First-principles data

DFT-r2SCAN predicts that the titanium cobalt arsenide TiCo6As4 (P-6m2, hexagonal) has a total magnetic moment of 4.86 μB per formula unit.
r2SCAN+D3(BJ) predicts that the niobium vanadium bromide NbVBr6 (P-31m, trigonal) (remark: another spin order may be lower) has a total magnetic moment of 2.0 μB per formula unit.
DFT-r2SCAN predicts that the Mg-Ag-Al compound MgAgAl (Amm2, orthorhombic) has a net magnetic moment of 0.00 μB per formula unit.
DFT-r2SCAN predicts that the Sc-Mg-Al compound ScMg2Al (F-43m, cubic) has a total magnetization of 0.00 μB per formula unit.
DFT-r2SCAN predicts that Gd2CBr (P6_3/mmc, hexagonal) has a magnetic moment of 14.75 μB per formula unit.
DFT (LDA) predicts that Cu2MnGeS2Te2 (Fmm2) (remark: other calculations of this phase find no net moment) has a total magnetic moment of 4.86 μB per formula unit.
DFT-r2SCAN gives the cesium gadolinium oxide Cs3Gd2O5 (Pm, monoclinic) a total magnetic moment of 0.00 μB per formula unit.
DFT-r2SCAN gives Li4SiO4 (Cmcm) a total spin moment of 0.00 μB per formula unit.